{"compound": "Na6OTe2", "space_group": "Fm-3m", "method": "derived from diffusion Monte Carlo on cohesion (with LDA's fixed nodes) and from the RPA on formation and cohesion (on r2SCAN's orbitals)", "cohesive-energy deficit in the random-phase approximation (RPA) [eV/atom]": 0.11}
{"compound": "Li2CaC4 (lithium calcium carbide)", "space_group": "Pnma", "method": "derived from diffusion Monte Carlo on cohesion (with LDA's fixed nodes) and from the RPA on formation and cohesion (on r2SCAN's orbitals)", "cohesive-energy deficit in the random-phase approximation (RPA) [eV/atom]": 0.32}
{"compound": "Mg5Se4Te", "space_group": "Immm", "method": "derived from diffusion Monte Carlo on cohesion (with LDA's fixed nodes) and from the RPA on formation and cohesion (on r2SCAN's orbitals)", "cohesive-energy deficit in the random-phase approximation (RPA) [eV/atom]": 0.20}